DFT results

Crystal	Symmetry	Case	experiment	Functional	Remark	Computed VBM–CBM gap [eV]
C8H9IO2	Cmc2_1, No. 36	-	-	HSE06	-	4.51
Mg2SeTe	P3m1	-0.5% biaxial strain in the (0001) plane	-	B1WC	-	2.60
RbNbO3	P4mm	-	-	HSE06	-	2.87
Ca6SnSiO2	P4/mmm, No. 123	+2.4% equibiaxial strain in (110)	-	TPSS	-	0.00
BeNi7C32O32	R3, No. 146	-	-	HSE06	-	2.15
Cd4Hg2S4TeSe	P1	-	-	MS1	-	0.50
Y2In2Se	R-3m, No. 166	-	-	r²SCAN	-	0.00
Cs2US3	C2/m	-	-	HSE06	-	2.54
Hg3SSeTe	Cm	-	-	HSE06	-	0.00
LaSH	P-6m2, No. 187	-	-	HISS	-	3.30
MoV2N	P4/nmm	-	-	rSCAN	-	0.00
Cs2Pb2TeSe2	C2/m	-	-	HSE06	-	0.78
CH7N7O4	Pc, No. 7	-1% equibiaxial strain in (001)	-	r2SCAN+D4	-	2.55
CuAlTeS	I2_12_12_1, No. 24	-	-	HSE06	-	1.77
Ga3AlN4	Cm, No. 8	-	Al0.25Ga0.75N (alloy, amorphous): optical gap = 4.1 eV (film, from transmission cutoff near 300 nm, UV-visible transmission)	SCAN0	-	2.57
V6GeSn	Pm-3, No. 200	-	-	HSE06	-	0.00
TmO(OH)	P21/m	-	-	HSE06	4f levels left out	5.78
RbKGa2Pb2	P4mm	-	-	HSE06	-	0.00
KY2Ti2O5S2	P4/mmm	-	-	HSE06	-	0.40
EuB2	I4/mmm	-	-	HSE12s	not the ground state	0.00
PbZnSiO4	Pna2_1, No. 33	-	-	HSE06	-	4.28
Bi6Cr2O15	Ccc2, No. 37	-	-	HSE06	-	3.43
Sr3NiGa10	Pmmm, No. 47	-	-	r²SCAN	-	0.00
Magnéli phase tetravanadium heptoxide	-	-	band gap = 0.15 eV	r2SCAN+U	-	0.28